DFT results

When BiTlTe2 in R-3m is calculated with BLYP, the volume of the conventional unit cell (hexagonal axes) is 476.6 Å³, the number of atoms in the cell is 12 and the volume per atom is 39.72 Å³. When TaCsSe5 in Cmc2_1 is calculated with r²SCAN+rVV10, the volume of the conventional unit cell (Z = 4) is 1074 Å³. We ran PET-OMAD-S (machine-learned potential) on ScIn3N4 in Pm-3m and found that its volume of the conventional unit cell (8 atoms) is 98.15 Å³. We ran GGA-PBEsol on Cd12S9TeSe2 in P31m and found that its volume of the conventional unit cell (Z = 1) is 625.5 Å³. We ran SCAN on Cd5HgS3Se3 in P3m1 and found that its volume of the conventional unit cell (Z = 1) is 323.9 Å³ and its volume per atom is 26.99 Å³. When CoFe2MnB2 in Cm is calculated with GGA-PBEsol, the volume of the conventional unit cell (12 atoms) is 102.4 Å³. We ran DFT-LDA on rock-salt LuS in Fm-3m and found that its volume of the conventional unit cell (Z = 4) is 145.5 Å³. We ran r²SCAN on TaRuSr2O6 in C2/m and found that its volume of the conventional unit cell (Z = 2) is 251.6 Å³. We ran r²SCAN+rVV10 on MgAg2SiSe4 in I-42m and found that its volume of the conventional unit cell is 396.8 Å³, its number of formula units Z is 2 and its volume per atom is 24.80 Å³. We ran DFT-LDA on CdSn4Se5 in I4/m and found that its volume of the conventional unit cell (20 atoms) is 498.1 Å³. When HgCd4Se2Te3 in R3m is calculated with vdW-DF-C09, the volume of the conventional unit cell (hexagonal axes) is 966.5 Å³ and the number of formula units Z is 3. We ran GGA-PBEsol on Cu2RhTi in I4/mmm and found that its volume of the conventional unit cell (8 atoms) is 102.2 Å³. We ran r²SCAN+rVV10 on C13H14CdCl2N2 in P2/c and found that its volume of the conventional unit cell is 639.4 Å³ and its number of formula units Z is 2. We ran PET-MAD-S 1.6 (machine-learned potential) on Mg4TeSSe2 in I-42m and found that its volume of the conventional unit cell is 432.5 Å³, its number of formula units Z is 2 and its volume per atom is 27.03 Å³. When PbTiSr2O6 in P4/mmm is calculated with GGA-PBEsol, the volume of the conventional unit cell is 138.4 Å³ and the number of atoms in the cell is 10. When Sn2InPd9 in P4/mmm is calculated with r²SCAN, the volume of the conventional unit cell is 192.1 Å³ and the number of atoms in the cell is 12. We ran PET-OMat-S (machine-learned potential) on SnGe3 in Cm and found that its volume of the conventional unit cell is 430.9 Å³ and its number of formula units Z is 4. We ran PET-MAD-S 1.6+D3(BJ) (machine-learned potential) on MoWS2Se2 in Cm and found that its volume of the conventional unit cell is 230.1 Å³ and its number of atoms in the cell is 12. When MoC in F-43m is calculated with DFT-LDA, the volume of the conventional unit cell is 99.02 Å³ and the number of atoms in the cell is 8. We ran optB86b-vdW on Bi2Te2O7 in C2/m and found that its volume of the conventional unit cell (22 atoms) is 354.9 Å³. We ran r²SCAN on IrRh3V4 in Pmc2_1 and found that its volume of the conventional unit cell is 215.5 Å³ and its number of atoms in the cell is 16. We ran GGA-PBE on YP in Fm-3m and found that its volume of the conventional unit cell is 181.7 Å³ and its number of formula units Z is 4. We ran TM on alpha-MgH2 in P4_2/mnm and found that its volume of the conventional unit cell is 58.48 Å³ and its number of atoms in the cell is 6. We ran r²SCAN+D3(BJ) on BiAgSe2 in R3m and found that its volume of the conventional unit cell (hexagonal axes) is 357.8 Å³ and its number of atoms in the cell is 12. When BeSiN2 in P-4m2 is calculated with r²SCAN, the volume of the conventional unit cell (Z = 1) is 33.12 Å³. When ZnAgAu2 in P4mm is calculated with DFT-LDA, the volume of the conventional unit cell (4 atoms) is 61.74 Å³ and the volume per atom is 15.43 Å³. We ran SevenNet-0+D3(BJ) (machine-learned potential) on Ta2ZrCdO8 in Cm and found that its volume of the conventional unit cell (Z = 2) is 315.1 Å³. We ran r²SCAN+rVV10 on Rh5Ga5Sb in P3m1 and found that its volume of the conventional unit cell (Z = 1) is 164.0 Å³ and its volume per atom is 14.91 Å³. When TiNbTaN3 in P-6m2 is calculated with GGA-PBE, the volume of the conventional unit cell (12 atoms) is 124.6 Å³ and the volume per atom is 10.38 Å³. When Zn4Au2Sc3 in C2/m is calculated with r²SCAN+SOC, the volume of the conventional unit cell (Z = 2) is 315.0 Å³. When Cs2KGaAs2 in Ibam is calculated with r²SCAN+rVV10, the volume of the conventional unit cell is 812.4 Å³, the number of formula units Z is 4 and the volume per atom is 33.85 Å³. When Hg2CdMgS4 in Pm is calculated with GGA-PBEsol, the volume of the conventional unit cell is 195.7 Å³ and the number of formula units Z is 1.